First-principles data

formula	symmetry	system	theory	remark	result
palladium gold telluride Pd6Au5Te	Immm	-	r²SCAN	-	volume 16.7 Å³ per atom
barium tin telluride Ba3SnTe4	Pm-3m	-	LDA	-	m_e* 0.14 m₀
GaNbMoO7	Pc	-	r2SCAN+rVV10	-	magnetic moment 0.00 μ_B/atom
Fr3Cs3H2F4	C2/m	-	r²SCAN	-	average distance from Fr to its 6 nearest neighbors 3.112 Å; average distance from Cs to its 6 nearest neighbors 3.081 Å
Ag2ZnAl intermetallic	P2/m	-	r²SCAN	-	ΔH_f -0.01 eV per atom
ZnSiAsP	Cc	silicon on the zinc site	r2SCAN with HSE06 band edges	-	zero-phonon line (ZPL) for hole capture at q = +1 1.23 eV; reorganisation energy λ for hole capture by a centre of charge +1 0.24 eV; mean phonon energy E_ph for capture of a hole by the +1 charge state 33 meV; lower bound on the HR factor for hole capture at charge +1 7.3; classical nonradiative hole-trapping barrier (defect charge +1 before capture) 1.04 eV; emission peak energy for radiative hole capture in charge state +1 0.99 eV
VAu4	I4/m	-	r2SCAN with spin–orbit coupling	-	magneto-crystalline anisotropy energy density K_MCA 2.51 MJ/m³; anisotropy energy E_ani 1.3 meV per magnetic atom
ScPt(110)/HfRu(110)	-	-	r2SCAN+rVV10	-	work of separation 4.04 J m-2; minimum interfacial distance 2.76 Å; work function of ScPt minus that of HfRu -0.794 eV
LaIrPt intermetallic	Imma	-	r²SCAN	-	unscreened Drude plasma frequency ħω_p 3.78 eV; smallest principal value of unscreened ħω_p 3.60 eV; energy of the lowest plasmon mode 12.78 eV; plasmonic figure of merit −ε′/ε″ at 633 nm 0.24; fraction of incident sunlight absorbed by an opaque specimen 40 %; VLT (10 nm film) 19 %
lanthanum palladium zinc silicide La2Pd4ZnSi3	P-4m2	-	r²SCAN	-	ΔH_f -0.90 eV per atom
Sc12TiIn3 intermetallic	P4/mmm	-	r²SCAN	-	DOS at the Fermi level 0.68 per eV per atom
rubidium cobalt chromium telluride RbCoCrTe3	P21/m	-	r2SCAN+rVV10	-	average QTAIM charge of Rb 0.78 e; average QTAIM charge of Co 0.37 e; average QTAIM charge of Cr 1.02 e; average QTAIM charge of Te -0.72 e
HgGa4P4Se	Cm	-	HSE06	-	ΔH_f -0.46 eV per atom
yttrium scandium selenide Y2Sc4Se9	P-3c1	-	r2SCAN+rVV10	-	n-type DOS effective mass 5.1 m₀; N_C (300 K) 2.9e+20 per cm³; splitting between the lowest and second-lowest conduction bands 0.00 eV; hole mass 0.54 m₀; hole DOS effective mass 0.55 m₀; 300 K effective density of valence-band states N_V 1e+19 per cm³
bismuth tin telluride Bi2Sn3Te6	R3m	-	r2SCAN+rVV10	-	tellurium 5s occupation number per atom 1.8; mean energy of the filled tellurium 5s states measured from the Fermi level -11.66 eV; tellurium 5p occupation number per atom 4.3; mean energy of the filled tellurium 5p states measured from the Fermi level -3.21 eV
quadruple perovskite NaCu3V4O12	-	-	r²SCAN	-	T_C 285 K; magnetic transition temperature (MFA) 348 K; θ_CW 348 K
rhodium palladium oxide RhPdO2	R-3m	-3% uniaxial strain along [11-20], other dimensions held	PBEsol	-	lowest Γ-point phonon frequency excluding acoustic modes (imaginary reported as negative) 144.7 cm-1
K4IBr3	Pm-3m	-	r2SCAN+rVV10 shifted to the HSE06 gap	-	long-wavelength limit of the optical refractive index n_∞ 1.64; high-frequency dielectric constant 2.69; refractive index at a wavelength of 589 nm 1.67; Abbe number V_d 34; lowest photon energy with direct absorption coefficient α_dir ≥ 1 μm⁻¹ 5.42 eV; calculated onset–gap separation (E_onset − E_gap) 0.02 eV
lanthanum iridium zinc antimonide La2Ir4ZnSb3	P-4m2	-	r²SCAN	-	intensity reflection coefficient at 450 nm 46 %; intensity reflection coefficient at 550 nm 44 %; intensity reflection coefficient at 633 nm 46 %; intensity reflection coefficient at 650 nm 46 %
KSrYCl6	P-31c	-	HSE06	-	calculated E_g (direct) 6.73 eV; calculated E_g (with SOC) 6.66 eV
strontium aluminum phosphide Sr3AlP3	Cmce	aluminum on the phosphorus site, site 8f at 0 0.21 0.4, in the growth that favours it most	r2SCAN+rVV10 with HSE06 band edges	-	formation energy (charge +4, Fermi level at VBM) -0.01 eV; formation energy (charge +3, Fermi level at VBM) 0.07 eV; formation energy (charge +1, Fermi level at VBM) 1.29 eV; formation energy (charge 0, Fermi level at VBM) 2.04 eV; formation energy (charge -1, Fermi level at VBM) 3.27 eV; formation energy (charge -2, Fermi level at VBM) 5.37 eV
KAuO2(011)/cubic C(111)	-	-	r2SCAN+rVV10	-	minimum interfacial distance 1.34 Å
lithium manganese iridium oxide Li2MnIrO6	C2	-	r²SCAN	-	spin-wave velocity along the slowest direction 8.3 km s⁻¹
cesium bismuth mercury selenide CsBiHgSe3	Cmcm	arsenic interstitial defect	r2SCAN+rVV10, against HSE06's band edges	-	donor ionisation energy (E_C − E_D) 0.71 eV; acceptor ionisation energy (E_A − E_V) 1.00 eV; deepest defect energy level (above the VBM or below the CBM, whichever is closer) 0.71 eV
CaScAgAu intermetallic	F-43m	-	r²SCAN	-	ΔH_f -0.49 eV per atom
ZrS3 monolayer contacted by Mo(110)	-	-	r2SCAN+rVV10 with HSE06 band edges	the sheet didn't stay whole; this method failed a lab check: a barrier's change between two contacts, against spectra	n-type SBH -0.015 eV; p-type SBH 2.039 eV
scandium titanium oxide Sc2Ti2O7	Fd-3m	-	r²SCAN	-	volumetric mass density 4.20 g/cm^3; cohesive energy 6.88 eV per atom
Sn4As3Se	C2/m	-	r2SCAN+rVV10	-	Fermi-level DOS projected onto Sn 5s orbitals (per eV per Sn atom) 0.20; Fermi-level DOS projected onto Sn 5p orbitals (per eV per Sn atom) 0.23; Fermi-level DOS projected onto As 4s orbitals (per eV per As atom) 0.029; Fermi-level DOS projected onto As 4p orbitals (per eV per As atom) 0.45; Fermi-level DOS projected onto Se 4p orbitals (per eV per Se atom) 0.37
sodium manganese chloride NaMnCl4	P2/c	-	HSE06	-	calculated E_g (direct) 2.60 eV
barium silver gold phosphide Ba6AgAu2P	R3	-	r²SCAN	-	average QTAIM charge of Ba 1.10 e; average QTAIM charge of Ag -1.43 e; average QTAIM charge of Au -1.62 e; average QTAIM charge of P -1.97 e
ZnCrSF5	P1	-	r2SCAN+U	-	elastic tensor component C45 1.0 GPa; elastic tensor component C46 7.1 GPa; elastic tensor component C56 5.0 GPa
Ca3Se2Te	P-3m1	-	r²SCAN	-	volume 28.3 Å³ per atom